First-principles data

| formula | symmetry | case | method | remark | lattice strain perpendicular to the (0001) planes [%] |
|---|---|---|---|---|---|
| BeCdSSe | P3m1, No. 156 | biaxial ε∥ = -2.25%, (0001) plane | DFT (PBEsol) | - | 1.192 |
| calcium magnesium nitride (CaMg2N2) | P-3m1, No. 164 | biaxial ε∥ = -0.8%, (0001) plane | DFT (PBEsol) | - | 0.526 |
| hcp Zn | P63/mmc | -2.4% biaxial strain in the (0001) plane | DFT (PBEsol) | - | 8.221 |
| MgZn4S5 | R3m | +1% biaxial strain in the (0001) plane | DFT (PBE) | - | -0.606 |
| hexagonal diamond Si | P63/mmc | +3% biaxial strain in the (0001) plane | r2SCAN meta-GGA | - | -0.804 |
| hexagonal lanthanum chloride | - | biaxial ε∥ = -1.5%, (0001) plane | DFT (PBEsol) | - | 1.290 |
| AlB2-type titanium diboride | - | biaxial ε∥ = -1.5%, (0001) plane | DFT (PBEsol) | - | 0.712 |
| rhombohedral antimony | - | biaxial ε∥ = +2%, (0001) plane | DFT (PBEsol) | - | -2.040 |
| delafossite PtCoO2 | - | biaxial ε∥ = +1.5%, (0001) plane | DFT (PBEsol) | - | -0.767 |
| Zn2STe | R3m, No. 160 | biaxial ε∥ = +0.75%, (0001) plane | DFT (PBEsol) | - | -0.449 |
| CaMg2As2 | P-3m1, No. 164 | biaxial ε∥ = +0.75%, (0001) plane | DFT (PBEsol) | - | -0.463 |
| hexagonal lanthanum oxysulfide | - | biaxial ε∥ = +0.8%, (0001) plane | r2SCAN meta-GGA | - | -0.689 |
| carbon (C) | R-3m, No. 166 | biaxial ε∥ = +1.2%, (0001) plane | rev-vdW-DF2 | - | 0.338 |
| Ag2LiCl2Br | P3m1 | +3% biaxial strain in the (0001) plane | DFT (PBEsol) | - | -3.984 |
| MnVCS | P3m1 | +1.2% biaxial strain in the (0001) plane | DFT (PBEsol) | - | -0.544 |
| alpha-Zr2N2S | - | biaxial ε∥ = -1%, (0001) plane | DFT (PBEsol) | - | 0.797 |
| BaAlGeH | P3m1 | -1% biaxial strain in the (0001) plane | DFT (PBEsol) | - | 0.786 |
| hexagonal indium nitride | - | biaxial ε∥ = +1.5%, (0001) plane | DFT (PBEsol) | - | -1.222 |
| BeZnSeTe | P3m1, No. 156 | biaxial ε∥ = -1.5%, (0001) plane | DFT (PBEsol) | - | 0.695 |
| YScAlN3 | P3m1, No. 156 | biaxial ε∥ = -3%, (0001) plane | DFT (PBEsol) | - | 1.366 |
| ScAlN2 | P3m1 | +1.2% biaxial strain in the (0001) plane | DFT (PBEsol) | - | -1.996 |
| wurtzite gallium nitride | P63mc, No. 186 | biaxial ε∥ = +1.5%, (0001) plane | DFT (PBEsol) | doubtful | -0.755 |
| wurtzite zinc sulfide | P63mc, No. 186 | biaxial ε∥ = +0.8%, (0001) plane | DFT (PBEsol) | - | -0.493 |
| 2H-silicon carbide | - | biaxial ε∥ = +2%, (0001) plane | DFT (PBEsol) | - | -0.401 |